DFT results

In₄P₂BiSb (space group Pmm2, no. 25); AM05; unit cell volume 245.6 Å³; number of formula units Z 1; volume per atom 30.71 Å³
Nb3W5 (space group Im-3m); PET-MAD-S 1.6 (machine-learned potential); volume of the unit cell (16 atoms) 267.3 Å³; volume per atom 16.71 Å³
InGa2Sb3 (space group I-4m2); r²SCAN; volume of the conventional unit cell 371.0 Å³; number of formula units Z 2
Cs₂ScW₃O₁₂ (space group R3̄m, no. 166); r²SCAN; conventional cell volume (hexagonal axes) 852.1 Å³; number of formula units Z 3
Ca₂CoO₃Br (space group P4/nmm, no. 129); r²SCAN+D3(BJ); cell volume (Z = 2) 202.7 Å³
Hf₆Ni₇Ga₁₆ (space group Fm3̄m, no. 225); r²SCAN; unit cell volume (116 atoms) 1704 Å³
BaMg₂Si₂ (space group I4/mmm, no. 139); r²SCAN; conventional cell volume (10 atoms) 238.5 Å³; volume per atom 23.85 Å³
Zr₂V₃Ir (space group R3̄m, no. 166); SevenNet-l3i5 (machine-learned potential); volume of the unit cell (hexagonal axes, Z = 3) 298.9 Å³; volume per atom 16.61 Å³
CaMg₆La (space group P6̄m2, no. 187); r²SCAN; unit cell volume 219.0 Å³; number of atoms in the cell 8; volume per atom 27.37 Å³
CdHg₄Te₅ (space group I4̄, no. 82); revTPSS; volume of the conventional unit cell 710.5 Å³; number of formula units Z 2; volume per atom 35.53 Å³
ScBiO₄ (space group Cmmm, no. 65); r²SCAN; volume of the unit cell 154.6 Å³; number of atoms in the cell 12
Mg3BiAs2P (space group Pmmm); r²SCAN+rVV10; volume of the conventional unit cell (7 atoms) 153.0 Å³
MgPtAu (space group Cm, no. 8); r²SCAN; unit-cell volume (Z = 4) 194.5 Å³
NpAl₂ (space group Fd3̄m, no. 227); MACE-MPA-0 (machine-learned potential); unit-cell volume (24 atoms) 462.0 Å³; volume per atom 19.25 Å³
Ba₆SrYb₂Al₆O₁₈ (space group Pnnm, no. 58); r²SCAN; volume of the conventional unit cell (Z = 2) 1053 Å³
SrCoCuGe2 (space group I-4m2); r²SCAN; unit cell volume 182.1 Å³; number of formula units Z 2
Ba₂TiZrO₆ (space group Fm3̄m, no. 225); PBEsol; unit-cell volume (40 atoms) 544.6 Å³
C₁₀H₆N₂O₂ (space group P1̄, no. 2); PET-OMAD-S+D3(BJ) (machine-learned potential); unit cell volume 420.7 Å³; number of atoms in the cell 40
B2 ScIr (space group Pm-3m); r²SCAN; cell volume (2 atoms) 33.14 Å³; volume per atom 16.57 Å³
HfRu₅Si₄ (space group P4/mmm, no. 123); r²SCAN; unit cell volume (Z = 1) 132.3 Å³
La₃VO₆ (space group Cmc2₁, no. 36); HSE06; cell volume V 636.4 Å³; number of atoms in the cell 40; volume per atom 15.91 Å³
HfSnO3 (space group Pnma); r²SCAN; cell volume V 283.8 Å³; number of formula units Z 4
Ta₂ZnGa₃ (space group R3̄m, no. 166); PBEsol; unit-cell volume (hexagonal axes, 18 atoms) 267.1 Å³
RbNiO2 (space group I-42d); r²SCAN+U; cell volume 256.6 Å³; number of formula units Z 4